Crystal, Space group, Case, Method, Remark, Calculated bandgap energy [eV], experiment
Ba4H4Se4I3Br, Cm, -, r2SCANh, -, 4.23, -
Ga3In2, R-3m, -, HSE, -, 0.00, -
AlSb, R-3m, at 4 GPa, LDA+SOC, -, 0.00, AlSb (F-43m) at ambient pressure: band gap = 1.58 eV (indirect)
Sr2Pd2Zn, C2/c, -, r²SCAN, -, 0.00, -
La2C2N4O, C2/c, -, HSE, -, 4.57, -
ordered W0.625Mo0.375, Pm, -, HSE, -, 0.00, -
Fe3N2, I4/mmm, +0.75% uniaxial strain along [100], r²SCAN, not the ground state, 0.00, -
BaCoC2O6, R-3m, spins alternating (10-11) planes, HSE12s, "doubtful: the cells may be in different spin or electronic states, so their differences needn't come from the stated change", 6.02, -